{"compound": "OsSbS", "space_group": "P2₁/c", "method": "r2SCAN", "effective mass of electrons [m₀]": 1.40}
{"compound": "wurtzite BeO", "space_group": "P63mc", "system": "Li on Be's site next to Li on Be's site", "method": "PBE0", "transition level ε(−1/−2) measured from the VBM [eV]": 2.52}
{"compound": "tetragonal Nb₄N₅(001) on a hexagonal AlN(101̄0) substrate", "method": "r2SCAN+rVV10", "closest atomic contact across the interface [Å]": 1.90, "dipole-induced potential shift at the interface [eV]": -0.70}
{"compound": "Li₅SbSe₄", "space_group": "Immm", "method": "r2SCAN", "antimony electric field gradient (V_zz) [×10²¹ V/m²]": 2.74, "EFG asymmetry parameter η at the Sb site": 0.51, "absolute value of eQV_zz/h at the antimony nucleus [MHz]": 36.0, "highest pure quadrupole resonance frequency of antimony [MHz]": 10.3}
{"compound": "La4MnSi3O13", "space_group": "P63", "method": "r2SCAN+U shifted to the HSE06 gap", "n_o(589 nm)": 1.88, "n_c(589 nm)": 1.87}
{"compound": "Ru₂AgCu₃", "space_group": "Amm2", "system": "-1.5% uniaxial strain parallel to [001]", "method": "r2SCAN+SOC", "V/N [Å^3/atom]": 13}
{"compound": "Ti₂Ni₂GaSb", "space_group": "I4̄2d", "system": "tin substituting for antimony (SnSb)", "method": "r2SCAN with HSE06 band edges", "acceptor ionization energy (0/−1) [eV]": 0.04, "transition level ε(0/−1) measured down from the CBM [eV]": 0.67}
{"compound": "boron oxide-I", "method": "r2SCAN", "powder SHG coefficient [pm/V]": 1.05, "largest nonlinear optical coefficient d with fundamental and second harmonic polarised in the same direction [pm/V]": 1.53, "Miller's delta [pm/V]": 0.218}
{"compound": "Im-3m W(110) on P63mc MgTe(10-10), fit 3", "method": "r2SCAN+rVV10 with HSE06 band edges", "remark": "this method failed a lab check: a barrier's change between two metals on one substrate", "n-type Schottky barrier height [eV]": 1.65, "p-type Schottky barrier height [eV]": 1.46}
{"compound": "MgBaSi", "space_group": "P4/nmm", "method": "PBEsol", "minimum optical phonon frequency ω_min at the Γ point (imaginary modes negative) [1/cm]": -80.78}
{"compound": "CaBO2(OH)", "space_group": "P21/c", "method": "r2SCAN, quasi-harmonic to first order", "r²SCAN orientation-averaged coefficient of linear thermal expansion at room temperature [ppm/°C]": 9.5, "average linear thermal expansion coefficient from 300 to 1000 K calculated with r2SCAN [ppm/°C]": 11.5, "Grüneisen γ (300 K, r²SCAN)": 0.91, "isochoric temperature derivative of pressure at room temperature from r2SCAN [MPa/K]": 2.01}
{"compound": "Sr₃Cd₂As₂Se₂", "space_group": "Pnnm", "method": "r2SCAN+rVV10", "shear modulus G [GPa]": 28, "Young's modulus E [GPa]": 70}
{"compound": "MnAu2", "space_group": "C2/m", "method": "r2SCAN", "average distance from the Au site to its 12 nearest neighbors [Å]": 2.886}
{"compound": "kesterite AgCuZnSnSe₄", "method": "r2SCAN+rVV10", "silver phonon band centre [1/cm]": 80, "copper phonon band centre [1/cm]": 115, "zinc phonon band centre [1/cm]": 144, "tin phonon band centre [1/cm]": 136, "selenium phonon band centre [1/cm]": 153}
{"compound": "Ba₃Ca₃As₂P₄", "space_group": "P6̄2m", "method": "r2SCAN+rVV10", "bulk modulus divided by modulus of rigidity": 1.82, "longitudinal elastic wave velocity (v_l) [km s⁻¹]": 4.62, "transverse sound velocity [km s⁻¹]": 2.60, "average sound velocity [km s⁻¹]": 2.90, "Debye temp. [K]": 280, "amorphous limit of the lattice thermal conductivity [W/m·K]": 0.58}
{"compound": "Sr₂NbMoO₆", "space_group": "P2₁/c", "method": "HSE06", "max. abs. magnetic moment per Mo atom (within atomic spheres) [μB]": 1.59}
{"compound": "Ag₄HgI₆", "space_group": "Cc", "method": "r2SCAN", "V/N [Å^3/atom]": 37}
{"compound": "B1 indium nitride", "system": "-2.4% biaxial strain parallel to (110), zero out-of-plane strain", "method": "HSE06", "average nearest-neighbor distance ⟨d_NN⟩ [Å]": 2.264, "shortest In nearest-neighbour distance [Å]": 2.264, "maximum distance from In to its first-shell neighbors [Å]": 2.292}
{"compound": "La2GdAuO6", "space_group": "P-1", "method": "r2SCAN", "average QTAIM charge of La [e]": 2.13, "average QTAIM charge of Gd [e]": 2.17, "average QTAIM charge of Au [e]": 1.12, "average QTAIM charge of O [e]": -1.26}
{"compound": "kutnahorite (CaMn(CO₃)₂)", "system": "neutral oxygen vacancy (VO), oxygen-rich environment", "method": "r2SCAN+U", "net magnetic moment change Δμ [μB]": 0.0}
{"compound": "ScZr₅Ru₄", "space_group": "P4/mmm", "method": "r2SCAN", "reflectance at 450 nm [%]": 48, "reflectance at 550 nm [%]": 53, "reflectance at 633 nm [%]": 54, "reflectance at 650 nm [%]": 54}
{"compound": "AgAuIn₂O₄", "space_group": "P6̄m2", "system": "gold vacancy (VAu)", "method": "HSE06", "acceptor ionization energy (0/−1) [eV]": 0.21, "transition level ε(0/−1) measured down from the CBM [eV]": 0.52}
{"compound": "ordered AlAs₀.₂Sb₀.₈", "space_group": "R3m", "system": "under 2 GPa", "method": "PBEsol", "minimum optical phonon frequency ω_min at the Γ point (imaginary modes negative) [1/cm]": 36.06, "mean phonon thermal conductivity κ_ph at a temperature of 300 K [W/m·K]": 24.02, "κ_lat ⊥ c at room temperature [W/m·K]": 25.61, "directionally averaged lattice thermal conductivity at room temperature without isotope scattering [W/m·K]": 24.36}
{"compound": "arsenopyrite-type rhodium diantimonide", "system": "oxygen substituting for antimony (OSb), site 4e, (x, y, z) = (0.16, 0.14, 0.83), μ limit with the lowest defect E_form", "method": "r2SCAN with HSE06 band edges", "remark": "further charges may be stable", "formation energy at the VBM for charge state +1 [eV]": 2.62, "formation energy at the VBM for charge state -1 [eV]": 2.67}
{"compound": "ScPtSn", "system": "(101̄0)-oriented film, approximately 8 Å thick, with Pd on the outermost Pt sites", "method": "vdW-DF-cx", "workfunction [eV]": 4.6}
{"compound": "Zr₁₂PtIn₃", "space_group": "P4/mmm", "method": "r2SCAN", "imaginary part of the interband dielectric function at 3 eV": 13, "imaginary part of the interband dielectric function at 5 eV": 6.7}
{"compound": "Fm-3m KBr(100) on P4/nmm WO3(001)", "method": "r2SCAN+rVV10 with HSE06 band edges", "valence-band offset (KBr minus WO₃) [eV]": 1.54, "conduction-band offset (KBr minus WO₃) [eV]": 5.39}
{"compound": "Cs₂CdP₂O₇", "space_group": "Pnma", "method": "r2SCAN", "maximum polar-mode LO frequency ω_LO [1/cm]": 1204}
{"compound": "K₂Ni(SO₄)₂·6H₂O", "space_group": "P2₁/c", "method": "r2SCAN+U", "formation energy relative to the convex hull [meV per atom]": 0.0, "ρ_calc [g cm⁻³]": 2.27}
{"compound": "SrCuO2", "space_group": "Cmcm", "system": "at 300 K", "method": "r2SCAN", "κ-weighted median phonon group velocity for transport along the most conductive direction [km s⁻¹]": 2.7, "median relaxation time τ of the heat carriers in the direction of maximum thermal conductivity [ps]": 7.8}
{"compound": "amorphous W80La20", "method": "r2SCAN", "remark": "a learned potential made the glass; the alloy has partly unmixed; not converged", "thermopower S at room temperature [uV/K]": 0.6}
{"compound": "MoNi₂", "space_group": "P6/mmm", "method": "MACE-MPA-0 (machine-learned potential)", "remark": "without LO-TO splitting", "highest phonon wavenumber at q = 0 (without LO–TO splitting) [1/cm]": 288}